DFT results

tetragonal K₂UMoO₆ [I4/mmm] by r2SCAN+U -> cell volume 281.0 Å³, number of atoms in the cell 20, volume per atom 14.05 Å³
LaYS2 [R-3m] by DFT-HSE06 -> cell volume (hexagonal axes, Z = 3) 274.9 Å³